Calculated properties

formula  space group  theory  bulk modulus K [GPa]  lab value
Zr-Co-Ga compound Zr₃Co₈Ga  R3m  DFT-r2SCAN  162  -
ordered Cs₀.₄Li₀.₆Br  C2/m  r2SCAN+rVV10  18  -
UO2  Fm-3m  r2SCAN+U  204  bulk modulus = 205.98 GPa (fluorite, 296 K, isothermal, from single-crystal constants, ultrasonic pulse)
CdPb₂SeSTe  Cm  DFT-PBEsol  57  -